Simulation summary

tetragonal Ni-Pd-Be compound NiPd2Be3 (No. 123)
functional: DFT-PBEsol
volume of the unit cell (Z = 1): 61.14 Å³
volume per atom: 10.19 Å³

monoclinic iron rhenium oxide (FeRe2O8) (No. 12)
functional: DFT-r2SCAN
unit cell volume: 353.5 Å³
number of atoms in the cell: 22
volume per atom: 16.07 Å³

Na2LaYSe4 (P2/m)
functional: r²SCAN-L
cell volume V (8 atoms): 213.5 Å³

orthorhombic Ti-Au compound Ti2Au3 (No. 63)
functional: DFT-PBEsol
cell volume V (Z = 4): 331.0 Å³